DFT results

According to DFT (r2SCAN), Cs2ZrMo3O12 (space group C2/c, No. 15) has an electric field gradient Vzz at Cs of 3.64 ×10²¹ V/m², a ηQ(Cs) of 0.63, a Cs quadrupolar coupling constant CQ (absolute value) of 0.302 MHz, a Cs NQR frequency ν_NQR (highest line) of 0.062 MHz, an electric field gradient Vzz at Zr of 3.61 ×10²¹ V/m² and a ηQ(Zr) of 0.91.